Within r²SCAN, Ba4Re2O9(BO3) (Cm, monoclinic) is found to have an EFG tensor eigenvalue Vzz for B of 2.97 ×10²¹ V/m², a boron electric field gradient (EFG) asymmetry parameter of 0.14, a magnitude of the B quadrupole coupling constant of 2.91 MHz and a highest NQR transition frequency for B of 1.46 MHz.

Ba2LaCu2TaO8 (P4/mmm) was studied in r²SCAN, where its EFG tensor eigenvalue Vzz for Ba equals 3.66 ×10²¹ V/m², its barium electric field gradient (EFG) asymmetry parameter equals 0.00, its magnitude of the Ba quadrupole coupling constant equals 20.9 MHz, its highest NQR transition frequency for Ba equals 10.4 MHz, its EFG tensor eigenvalue Vzz for La equals -8.48 ×10²¹ V/m² and its lanthanum electric field gradient (EFG) asymmetry parameter equals 0.00.

Within r2SCAN+rVV10, Sr2MnAs2 (Cmc21, orthorhombic) is found to have an EFG tensor eigenvalue Vzz for Mn of -2.65 ×10²¹ V/m², a manganese electric field gradient (EFG) asymmetry parameter of 0.61, a magnitude of the Mn quadrupole coupling constant of 21.2 MHz and a highest NQR transition frequency for Mn of 5.97 MHz.

Within r2SCAN+rVV10, AgS2IO8 (C2/m, monoclinic) is found to have an EFG tensor eigenvalue Vzz for I of -220 ×10²¹ V/m², an iodine electric field gradient (EFG) asymmetry parameter of 0.09, a magnitude of the I quadrupole coupling constant of 3655 MHz and a highest NQR transition frequency for I of 1095 MHz.

Ba2Pd3AgIn4 (P-4m2) was studied in r²SCAN, where its EFG tensor eigenvalue Vzz for Ba equals -0.43 ×10²¹ V/m², its barium electric field gradient (EFG) asymmetry parameter equals 0.96, its magnitude of the Ba quadrupole coupling constant equals 2.43 MHz, its highest NQR transition frequency for Ba equals 1.39 MHz, its EFG tensor eigenvalue Vzz for Ag equals 9.68 ×10²¹ V/m² and its silver electric field gradient (EFG) asymmetry parameter equals 0.00.

ZrNi2Ge2 (P4/nmm) was studied in r²SCAN, where its EFG tensor eigenvalue Vzz for Zr equals 4.96 ×10²¹ V/m², its zirconium electric field gradient (EFG) asymmetry parameter equals 0.00, its magnitude of the Zr quadrupole coupling constant equals 21.1 MHz and its highest NQR transition frequency for Zr equals 6.33 MHz.

Within r²SCAN, RbTl2AlF6 (R-3m) is found to have an EFG tensor eigenvalue Vzz for Rb of -7.01 ×10²¹ V/m², a rubidium electric field gradient (EFG) asymmetry parameter of 0.00, a magnitude of the Rb quadrupole coupling constant of 22.6 MHz, a highest NQR transition frequency for Rb of 11.3 MHz, an EFG tensor eigenvalue Vzz for Tl of 1.36 ×10²¹ V/m² and a thallium electric field gradient (EFG) asymmetry parameter of 0.00.

BiSF (P63mc, hexagonal) was studied in r²SCAN, where its EFG tensor eigenvalue Vzz for Bi equals -10.7 ×10²¹ V/m², its bismuth electric field gradient (EFG) asymmetry parameter equals 0.00, its magnitude of the Bi quadrupole coupling constant equals 109 MHz, its highest NQR transition frequency for Bi equals 18.1 MHz, its EFG tensor eigenvalue Vzz for S equals -2.10 ×10²¹ V/m² and its sulfur electric field gradient (EFG) asymmetry parameter equals 0.00.

Co3IrGa4 (I4/mmm, tetragonal) was studied in r²SCAN, where its EFG tensor eigenvalue Vzz for Ga equals -1.56 ×10²¹ V/m², its gallium electric field gradient (EFG) asymmetry parameter equals 0.52, its magnitude of the Ga quadrupole coupling constant equals 6.46 MHz and its highest NQR transition frequency for Ga equals 3.37 MHz.

Y2Fe2Al (P4/mbm) was studied in r²SCAN, where its EFG tensor eigenvalue Vzz for Y equals 2.58 ×10²¹ V/m², its yttrium electric field gradient (EFG) asymmetry parameter equals 0.22, its EFG tensor eigenvalue Vzz for Fe equals 1.54 ×10²¹ V/m², its iron electric field gradient (EFG) asymmetry parameter equals 0.76, its EFG tensor eigenvalue Vzz for Al equals 1.87 ×10²¹ V/m² and its aluminum electric field gradient (EFG) asymmetry parameter equals 0.00.

Within r²SCAN, MgAl5 (P1, triclinic) is found to have an EFG tensor eigenvalue Vzz for Mg of 0.05 ×10²¹ V/m², a magnesium electric field gradient (EFG) asymmetry parameter of 0.72, a magnitude of the Mg quadrupole coupling constant of 0.235 MHz and a highest NQR transition frequency for Mg of 0.065 MHz.

Within r2SCAN+rVV10, AcS2 (P21/c, monoclinic) is found to have an EFG tensor eigenvalue Vzz for Ac of -14.6 ×10²¹ V/m² and an actinium electric field gradient (EFG) asymmetry parameter of 0.81.